| Crystal | Symmetry | System | Functional | Result |
|---|---|---|---|---|
| Al8C3N4 | R-3m | - | HSE06 + SOC | S (undoped, 300 K) -4 μV K⁻¹; S (undoped, 600 K) -10 μV K⁻¹; S (undoped, 900 K) -16 μV K⁻¹ |
| MnCdS2 | Cm, #8 | +0.5% biaxial strain in the (100) plane | SCAN | total magnetic moment per atom 0.00 Bohr magnetons per atom |
| P-3m1 BaMg2P2(0001) on R-3m CaCN2(01-12) | - | - | r2SCAN+rVV10 with HSE06 band edges | valence band offset of BaMg2P2 with respect to CaCN2 2.04 eV; conduction band offset of BaMg2P2 with respect to CaCN2 -1.06 eV |
| Y3LaSe4 | Pm-3m, #221 | - | r2SCAN+rVV10 | second-order elastic constant C11 208 GPa; second-order elastic constant C12 21.3 GPa; second-order elastic constant C44 15.7 GPa |